DFT results

Pb2TlKCl6 (space group No. 146) was studied in LDA (remark: doubtful: it relaxed to a cell whose proportions differ from the given one's by over 8%), where its volume of the unit cell (hexagonal axes, Z = 3) equals 897.3 Å³.
Within r²SCAN, SnMgY (space group No. 139) is found to have a volume of the unit cell (12 atoms) of 307.1 Å³.
Within PBEsol, CrMnF5 (space group No. 15) is found to have a volume of the unit cell (Z = 4) of 355.7 Å³.
MoTiS4 (space group P-3m1) was studied in PBE+D3(BJ), where its volume of the unit cell equals 212.8 Å³, its number of formula units Z equals 2 and its volume per atom equals 17.74 Å³.
Within r²SCAN, Sn8InFe7Cu16Se32 (space group No. 121) is found to have a volume of the unit cell of 2976 Å³ and a number of atoms in the cell of 128.
VNa3B6O13 (space group No. 19) was studied in r²SCAN, where its volume of the unit cell equals 971.5 Å³ and its number of atoms in the cell equals 92.
Within PBEsol, InAgAsCl (space group No. 160) is found to have a volume of the unit cell (hexagonal axes) of 327.9 Å³, a number of atoms in the cell of 12 and a volume per atom of 27.33 Å³.
MoSnN2 (space group No. 11) was studied in r2SCAN+rVV10, where its volume of the unit cell equals 105.0 Å³, its number of formula units Z equals 2 and its volume per atom equals 13.12 Å³.
CdAg2SiTe4 (space group No. 82) was studied in r²SCAN, where its volume of the unit cell equals 505.9 Å³ and its number of atoms in the cell equals 16.
LiTaOF4 (space group P4/n) was studied in r²SCAN, where its volume of the unit cell equals 185.6 Å³, its number of formula units Z equals 2 and its volume per atom equals 13.26 Å³.
MoNb2Ta3 (space group No. 11) was studied in r²SCAN, where its volume of the unit cell equals 210.8 Å³ and its number of formula units Z equals 2.
Within r²SCAN, CdNa2SiO4 (space group No. 20) is found to have a volume of the unit cell (Z = 4) of 451.8 Å³ and a volume per atom of 14.12 Å³.
Within PBEsol, PbK2IF6 (space group No. 225) is found to have a volume of the unit cell (40 atoms) of 918.1 Å³.
Within r²SCAN, Ni2Ru2Ge3Si (space group No. 6) is found to have a volume of the unit cell of 110.9 Å³ and a number of atoms in the cell of 8.
Within r2SCAN+U, Sr3Fe2O5 (space group Immm) is found to have a volume of the unit cell (20 atoms) of 291.2 Å³.
B1 manganese(II) oxide was studied in vdW-DF3-opt2, where its volume of the unit cell equals 84.72 Å³ and its number of formula units Z equals 4.